Calculated properties

Q: What does DFT-r2SCAN give for tetragonal Sc3AgAu2 (space group No. 123)?
A: The K_0 is 106 GPa.

Q: What does DFT-r2SCAN give for AuCu3-type UIn3?
A: The K_0 is 69 GPa.

Task: estimate the DFT-r2SCAN result for cubic Y2Rh6BC (space group No. 225).
Answer: K_0 204 GPa

Task: estimate the DFT-PBEsol result for hexagonal Zr3Ag2AuAl3 (space group No. 189).
Answer: K_0 126 GPa

Q: What does PET-OMat-S (machine-learned potential) give for tetragonal CaAuCd3 (space group No. 107)?
A: The K_0 is 46 GPa.

Task: estimate the SevenNet-0 (machine-learned potential) result for rhombohedral Sn3AsO4F3 (space group No. 146).
Answer: K_0 9 GPa

Task: estimate the rVV10 result for cubic Ca4Al6WO16 (space group No. 217).
Answer: K_0 83 GPa
Experiment gives Ca4Al6WO16 (sodalite type) a bulk modulus of 59 GPa.

Task: estimate the DFT-r2SCAN result for Sc4ZrRh5 (space group P4/mmm).
Answer: K_0 147 GPa

Task: estimate the DFT-r2SCAN result for hexagonal Y3Pd2Ga3Ge (space group No. 189).
Answer: K_0 93 GPa

Q: What does DFT-r2SCAN give for trigonal CaSc2GaZrN5 (space group No. 156)?
A: The K_0 is 184 GPa.

Q: What does DFT-r2SCAN give for rock-salt ScC (space group Fm-3m)?
A: The K_0 is 161 GPa.

Task: estimate the DFT-PBEsol result for ZrTa2TiSi2 (space group Cm).
Answer: K_0 180 GPa